Simulation summary

[r²SCAN] Sc4Al3 (P6/mmm): energy above the hull (EAH) = 92 meV per atom, cohesive energy Ec = 4.18 eV per atom, density of states at the Fermi level = 1.06 per eV per atom, unenhanced Sommerfeld coefficient γ = 17.43 mJ/(mol K²), density ρ = 3.06 g/cc
[r²SCAN] Ti3RuPd2 (P4/mmm): energy above the hull (EAH) = 38 meV per atom, cohesive energy Ec = 5.37 eV per atom, density of states at the Fermi level = 0.62 per eV per atom, unenhanced Sommerfeld coefficient γ = 8.82 mJ/(mol K²), density ρ = 8.26 g/cc
[r²SCAN] Zr10Sn3Sb3 (P-62m): energy above the hull (EAH) = 10 meV per atom, cohesive energy Ec = 5.36 eV per atom, density of states at the Fermi level = 0.61 per eV per atom, unenhanced Sommerfeld coefficient γ = 23.0 mJ/(mol K²), density ρ = 7.49 g/cc, formation energy with SOC = -0.713 eV per atom
[r²SCAN] Y2MoCoSi2C (Cm): energy above the hull (EAH) = 52 meV per atom, cohesive energy Ec = 5.70 eV per atom, density of states at the Fermi level = 0.62 per eV per atom, unenhanced Sommerfeld coefficient γ = 10.15 mJ/(mol K²), density ρ = 5.75 g/cc
[r²SCAN] NbV4Mo (F-43m): energy above the hull (EAH) = 31 meV per atom, cohesive energy Ec = 5.18 eV per atom, density of states at the Fermi level = 0.32 per eV per atom, unenhanced Sommerfeld coefficient γ = 4.44 mJ/(mol K²), density ρ = 7.43 g/cc
[r²SCAN] K4FeNp3O12 (Im-3m): energy above the hull (EAH) = 51 meV per atom, cohesive energy Ec = 5.42 eV per atom, density of states at the Fermi level = 0.24 per eV per atom, unenhanced Sommerfeld coefficient γ = 11.2 mJ/(mol K²), density ρ = 6.28 g/cc, formation energy with SOC = -2.701 eV per atom
[r²SCAN] YMg4Ir (Pmma): energy above the hull (EAH) = 42 meV per atom, cohesive energy Ec = 3.33 eV per atom, density of states at the Fermi level = 0.53 per eV per atom, unenhanced Sommerfeld coefficient γ = 7.44 mJ/(mol K²), density ρ = 4.74 g/cc, formation energy with SOC = -0.307 eV per atom
[r²SCAN] Mg6CuGa (I4/mmm): energy above the hull (EAH) = 71 meV per atom, cohesive energy Ec = 2.16 eV per atom, density of states at the Fermi level = 0.34 per eV per atom, unenhanced Sommerfeld coefficient γ = 6.40 mJ/(mol K²), density ρ = 2.95 g/cc
[r²SCAN] LaYPdAu (F-43m): energy above the hull (EAH) = 102 meV per atom, cohesive energy Ec = 4.70 eV per atom, density of states at the Fermi level = 0.74 per eV per atom, unenhanced Sommerfeld coefficient γ = 7.00 mJ/(mol K²), density ρ = 9.13 g/cc, formation energy with SOC = -0.820 eV per atom
[r²SCAN] Hf2ZrRh4Si4 (Immm): energy above the hull (EAH) = 9 meV per atom, cohesive energy Ec = 6.43 eV per atom, density of states at the Fermi level = 0.48 per eV per atom, unenhanced Sommerfeld coefficient γ = 12.3 mJ/(mol K²), density ρ = 9.50 g/cc, formation energy with SOC = -1.080 eV per atom
[r²SCAN] Mo3B2 (P4/mbm): energy above the hull (EAH) = 21 meV per atom, cohesive energy Ec = 6.25 eV per atom, density of states at the Fermi level = 0.47 per eV per atom, unenhanced Sommerfeld coefficient γ = 5.50 mJ/(mol K²), density ρ = 9.05 g/cc [lab value: density = 9.07 g/cm³ (tetragonal, theoretical density from lattice)]
[r²SCAN] Pr2Fe12P7 (P3): energy above the hull (EAH) = 84 meV per atom, density of states at the Fermi level = 0.65 per eV per atom, unenhanced Sommerfeld coefficient γ = 32.3 mJ/(mol K²), density ρ = 6.91 g/cc, total magnetic moment without the 4f contribution = 0.00 μB per formula unit
[r2SCAN+rVV10] Cs3YTh2Te6 (C2/m): energy above the hull (EAH) = 22 meV per atom, cohesive energy Ec = 4.35 eV per atom, density of states at the Fermi level = 0.53 per eV per atom, unenhanced Sommerfeld coefficient γ = 15.1 mJ/(mol K²), density ρ = 6.04 g/cc, formation energy with SOC = -1.477 eV per atom
[r²SCAN] Ti9In2Ga (P4/mmm): energy above the hull (EAH) = 15 meV per atom, cohesive energy Ec = 4.38 eV per atom, density of states at the Fermi level = 0.62 per eV per atom, unenhanced Sommerfeld coefficient γ = 17.6 mJ/(mol K²), density ρ = 5.59 g/cc
[r²SCAN] Ni3Sn2 (R-3m): energy above the hull (EAH) = 30 meV per atom, cohesive energy Ec = 4.28 eV per atom, density of states at the Fermi level = 0.56 per eV per atom, unenhanced Sommerfeld coefficient γ = 6.60 mJ/(mol K²), density ρ = 8.93 g/cc, formation energy with SOC = -0.184 eV per atom [lab value: Ni3Sn2 (NiAs type, P63/mmc): formation enthalpy = -157 kJ/mol (298 K)]
[r²SCAN] TiNb4Mo (P-3m1): energy above the hull (EAH) = 48 meV per atom, cohesive energy Ec = 6.01 eV per atom, density of states at the Fermi level = 1.30 per eV per atom, unenhanced Sommerfeld coefficient γ = 18.30 mJ/(mol K²), density ρ = 8.24 g/cc